Simulation summary

r2SCAN meta-GGA gives orthorhombic Al4CuSc [Cmcm, No. 63] an E_hull of 71 meV atom⁻¹, a cohesive energy per atom of 4.05 eV atom⁻¹, a total density of states (TDOS) at EF of 0.35 per eV per atom, a bare Sommerfeld coefficient of 4.92 mJ/(mol K²) and a mass density of 3.65 g/cm³.

r²SCAN+rVV10 predicts that K3La2PaS6 [C2/m] has an E_hull of 40 meV atom⁻¹, a cohesive energy per atom of 5.08 eV atom⁻¹, a total density of states (TDOS) at EF of 0.49 per eV per atom, a bare Sommerfeld coefficient of 13.9 mJ/(mol K²), a mass density of 4.09 g/cm³ and an energy of formation including the spin-orbit interaction of -2.029 eV atom⁻¹.

r2SCAN meta-GGA predicts that NiCu2Al4 [I4/mmm] has an E_hull of 93 meV atom⁻¹, a cohesive energy per atom of 4.13 eV atom⁻¹, a total density of states (TDOS) at EF of 0.22 per eV per atom, a bare Sommerfeld coefficient of 3.64 mJ/(mol K²) and a mass density of 5.05 g/cm³.

r2SCAN meta-GGA predicts that hexagonal Al3LaMn2 [P6/mmm, No. 191] has an E_hull of 0.0 meV atom⁻¹, a cohesive energy per atom of 3.93 eV atom⁻¹, a total density of states (TDOS) at EF of 0.38 per eV per atom, a bare Sommerfeld coefficient of 5.46 mJ/(mol K²) and a mass density of 4.80 g/cm³.